Calculated properties

With AM05, we obtain for TiPdSi2 in Pmmm a unit cell volume of 55.06 Å³, a number of atoms in the cell of 4 and a volume per atom of 13.77 Å³.